compound	space group	method	result
ordered Hf0.75Ti0.25N	P4/mmm	r2SCAN meta-GGA	unit cell volume (8 atoms) 89.34 Å³
PtSrP	P-6m2	r2SCAN meta-GGA	unit cell volume (Z = 1) 66.00 Å³
Pb4Fe3Mn	R3	PET-OMat-S (machine-learned potential)	unit cell volume (hexagonal axes) 484.7 Å³; number of formula units Z 3; volume per atom 20.19 Å³
Hf6AuBi2	P-62m	r2SCAN meta-GGA	unit cell volume (Z = 1) 200.1 Å³; volume per atom 22.23 Å³
Ti4SnGeAs2Te4	I-42m	DFT-LDA	unit cell volume 465.1 Å³; number of formula units Z 2; volume per atom 19.38 Å³
Cu2SiSe3	Cm	PET-OMat-S (machine-learned potential)	unit cell volume (Z = 2) 256.1 Å³
Mg2CoAl	P63/mmc	r2SCAN meta-GGA	unit cell volume (Z = 2) 132.2 Å³
KRbGeSeS2	C2/m	r2SCAN+rVV10	unit cell volume (24 atoms) 711.1 Å³
C6H12N2O6P2Zn2	P21/c	r2SCAN+rVV10	unit cell volume 537.6 Å³; number of formula units Z 2
Sb4N5	I4/m	DFT (PBE)	unit cell volume 276.4 Å³; number of formula units Z 2
CsBe4As3	P4/mmm	MS0	unit cell volume 151.7 Å³; number of formula units Z 1
TaNbW3	I4mm	SevenNet-l3i5 (machine-learned potential)	unit cell volume 167.9 Å³; number of atoms in the cell 10
Cu3ZrO4	P21/c	r2SCAN meta-GGA	unit cell volume (Z = 8) 754.6 Å³
jeppeite (potassium hexatitanate)	-	r2SCAN0	unit cell volume 522.5 Å³; number of formula units Z 2
Hf2CN	I41/amd	r2SCAN-L	unit cell volume (Z = 4) 192.3 Å³
TiCdCu2S2Se2	Fmm2	r2SCAN meta-GGA	unit cell volume (32 atoms) 691.4 Å³
SnCaCs2F6	Fm-3m	r2SCAN meta-GGA	unit cell volume 793.6 Å³; number of formula units Z 4
PdIrFe2	R-3m	r2SCAN meta-GGA	unit cell volume (hexagonal axes, Z = 3) 162.1 Å³
FeNi2NaO6	P1	r2SCAN meta-GGA	unit cell volume (Z = 2) 235.2 Å³
ZrHfCB	P4/mmm	DFT (PBEsol)	unit cell volume 52.73 Å³; number of formula units Z 1; volume per atom 13.18 Å³
Sn3Ca4GeN8	R-3m	r2SCAN meta-GGA	unit cell volume (hexagonal axes) 606.7 Å³; number of atoms in the cell 48
BaLaBiCl8	C2	DFT (PBEsol)	unit cell volume (Z = 2) 562.9 Å³
SnAuNi	P63/mmc	r2SCAN meta-GGA	unit cell volume (6 atoms) 102.5 Å³
ZnAuYLa	F-43m	PET-OMat-S (machine-learned potential)	unit cell volume 403.4 Å³; number of formula units Z 4
TaZnBi	I4/mmm	r2SCAN meta-GGA	unit cell volume (12 atoms) 249.9 Å³
AsTe	P-3m1	r2SCAN+D4	unit cell volume (Z = 6) 322.3 Å³; volume per atom 26.86 Å³
Cu2UP2	P-3m1	PET-OMat-S (machine-learned potential)	unit cell volume 83.96 Å³; number of atoms in the cell 5
In3AsTe3	Cm	r2SCAN+rVV10	unit cell volume (14 atoms) 469.3 Å³
PbIBr	I4/m	r2SCAN+rVV10	unit cell volume (Z = 8) 1063 Å³
LiGdPdPb6	R3m	r2SCAN meta-GGA	unit cell volume (hexagonal axes, Z = 3) 783.8 Å³; volume per atom 29.03 Å³
Rh7Tl	Fm-3m	r2SCAN meta-GGA	unit cell volume (Z = 4) 467.0 Å³
TiGe3O8	Immm	PET-OMat-S (machine-learned potential)	unit cell volume (24 atoms) 240.5 Å³